[r2SCAN meta-GGA] Pd₃Ba₄Si in No. 25: barium 5p occupation number per atom = 6.0, DOS-weighted average of E − EF over occupied Ba 5p states = -13.96 eV, palladium 4d occupation number per atom = 9.6, DOS-weighted average of E − EF over occupied Pd 4d states = -2.61 eV, silicon 3p occupation number per atom = 3.8, DOS-weighted average of E − EF over occupied Si 3p states = -1.57 eV
[r2SCAN+rVV10] MgCe₂Rb₂S₆ in No. 12: rubidium 4p occupation number per atom = 6.0, rubidium 4p band centre (filled states only, valence band top at zero) = -9.72 eV, cerium 5d occupation number per atom = 2.1, cerium 4f occupation number per atom = 1.0, cerium 4f band centre (filled states only, valence band top at zero) = -0.36 eV, sulfur 3p occupation number per atom = 4.8
[r2SCAN meta-GGA] AmK₂F₇ in No. 15: fluorine 2p occupation number per atom = 5.5, fluorine 2p band centre (filled states only, valence band top at zero) = -1.66 eV
[r2SCAN meta-GGA] Al3Si2O7(OH)3 in P-1: aluminum 3p occupation number per atom = 0.7, aluminum 3p band centre (filled states only, valence band top at zero) = -4.04 eV, hydrogen 1s occupation number per atom = 0.3, hydrogen 1s band centre (filled states only, valence band top at zero) = -6.38 eV, silicon 3p occupation number per atom = 0.9, silicon 3p band centre (filled states only, valence band top at zero) = -4.41 eV